demicheleite-(Cl) (bismuth thiochloride) (space group Pnma, no. 62) by r²SCAN+D3(BJ) → cell volume (Z = 4) 308.9 Å³